Computed values

Calculations on U3Ru4P4 [#71] with DFT (r2SCAN) yield a depth of absorption at 30.4 nm by TDDFT of 17.5 nm, a depth of absorption at 58.4 nm by TDDFT of 7.4 nm, a reflectance at 30.4 nm by TDDFT of 1.61 % and a reflectance at 58.4 nm by TDDFT of 17.5 %.
With DFT (LDA), we obtain for Pb2Lu2O5 [#123] a hole mass (harmonic mean over directions) of 0.524 m_e.
Calculations on a film of TiN(100) [Fm-3m] on MgV2O6(201) [C2/m] with r2SCAN+rVV10 yield a shortest distance across of 1.83 Å and an interface dipole of -3.12 eV.
With DFT (r2SCAN), we obtain for a neutral Zn-site vacancy in La3Pd4Zn4 [#71] a change of the net moment by a vacancy of 0.00 μB.
Calculations on maleevite (BaSi2B2O8) with DFT (r2SCAN) (remark: without LO-TO splitting) yield a top optical phonon of 1164 cm-1.
With DFT (r2SCAN), we obtain for Ti3Co [#63] a mean Bader charge (Ti) of 0.68 e and a mean Bader charge (Co) of -2.04 e.
Calculations on Sc2RhIn [#123] with DFT (r2SCAN) yield a mean Bader charge (Sc) of 1.48 e, a mean Bader charge (Rh) of -1.85 e and a mean Bader charge (In) of -1.12 e.
With EAM (force field), we obtain for CoPt2Ni [#10] a lowest optical phonon at the zone centre (negative if imaginary) of 71.57 cm⁻¹.
Calculations on Mg3In2Sn6 [P-1] with DFT (r2SCAN) yield a bulk modulus of 42 GPa.
Calculations on Ti8N5 [P-4m2] with DFT (r2SCAN) yield a mean Bader charge (Ti) of 1.22 e and a mean Bader charge (N) of -1.95 e.
Calculations on cubic antiperovskite Ca3SbN (gap: HSE06, wavelength: 589, thickness: 500) with DFT (r2SCAN) yield a theoretical Kane energy of the transition across the least direct gap of 1.69 eV.
Calculations on Ba3MnN3 [P63/m] with optPBE-vdW (remark: doubtful: it includes the strain energy of another functional's geometry) yield an energy of formation of -0.87 eV/atom.
Calculations on C12H8N2O9P2VZn2 [#2] with r2SCAN+rVV10 yield a magnetisation of 0.031 T.
With r2SCAN+rVV10, we obtain for Rb3Ag3MgBr8 [#166] a mean electron mass of 0.33 m_e.
Calculations on Rh4CuAl3 [#47] with DFT (r2SCAN) yield a resistivity times mean free path along worst axis of 16.9 ×10⁻¹⁶ Ω m².
Calculations on La2Mo4O15 [#14] ((001)-plane biaxial strain: +1%) with MACE-MPA-0 (machine-learned potential) yield an energy relative to the unstrained cell of 0.624 meV/atom and a mean in-plane stress, positive in tension of 0.626 GPa.